DFT results

Within PET-OMat-S (machine-learned potential), RuMo in Cmmm is found to have a cell volume V (Z = 6) of 179.2 Å³ and a volume per atom of 14.94 Å³.